At the r²SCAN+U level, Ca5 Mn4 O9 (space group Cm, No. 8) (300 K) shows a lattice thermal conductivity of 3.5 W/(m K), an isotopically pure lattice thermal conductivity of 3.5 W/(m K), a lattice thermal conductivity in 100 nm grains of 2.6 W/(m K), a lattice thermal diffusivity of 1.3 mm²/s, an isochoric heat capacity of 2.82 MJ/(m³ K) and a heat capacity weighted anharmonic linewidth percent of frequency of 4.3.

At the r2SCAN level, P3 Pd3 Sr2 (space group Immm, No. 71) shows a formation energy of -1.01 eV/atom.

At the r2SCAN level, Ag3 Sb1 (space group Pmmn, No. 59) shows a mean Bader charge (Ag) of 0.03 e and a mean Bader charge (Sb) of -0.10 e.

At the r²SCAN+rVV10 with HSE06 band edges level, a hexagonal In₂Se₃(101̄0)/cubic AgBr(110) junction shows a valence offset (film less substrate) of 0.09 eV and a conduction offset (film less substrate) of 0.01 eV.

At the r2SCAN level, BaMg2In (space group P4/nmm) shows a permittivity at 633 nm (ε1) of -11 and a permittivity at 633 nm (ε2) of 20.

At the PBEsol level, Ag1 Sn1 Zr1 (space group P6₃mc, No. 186) shows a density of states within about 0.2 eV of the Fermi level of 0.356 states/eV per atom, a shear modulus (Hill average) of 53.98 GPa, a Young's modulus (Hill average) of 139.5 GPa, an elastic constant C11 of 200.9 GPa, an elastic constant C12 of 94.52 GPa and an elastic constant C13 of 72.42 GPa.

At the r2SCAN level, Au1 Cu1 La2 (space group Pmn2₁, No. 31) shows an interband ε2 (0.5 eV) of 72, an interband ε2 (0.75 eV) of 61, an interband ε2 (1 eV) of 48, an interband ε2 (1.25 eV) of 38, an interband ε2 (1.5 eV) of 25 and an interband ε2 (2 eV) of 13.

According to r2SCAN, Ba1 Ge2 Pd5 (space group Immm, No. 71) has an interband ε2 (0.5 eV) of 57, an interband ε2 (0.75 eV) of 38, an interband ε2 (1 eV) of 26, an interband ε2 (1.25 eV) of 21, an interband ε2 (1.5 eV) of 20 and an interband ε2 (2 eV) of 17.